First-principles data

According to r2SCAN+U, Li4Cu3CrO8 (R-3m) has an energy above the convex hull of 67 meV/atom and a theoretical density of 4.81 g/cm3. According to r2SCAN+rVV10, Nb2Te6I (P21/c) has a number of 5p electrons per iodine atom in filled states of 5.3 and an occupied I 5p band centre relative to the VBM of -2.53 eV. According to r2SCAN+rVV10, a film of Ni3Sn4(001) on MgSe2(100) (remark: this method failed a lab check: work of separation) has a work of separation per unit area of 0.86 J/m^2. At the r2SCAN level, tetragonal perovskite monostrontium ruthenate (#140) (under uniaxial strain of -1% in the [001] direction) shows a lowest optical-branch frequency at the BZ center (negative for an imaginary mode) of -108.3 cm-1.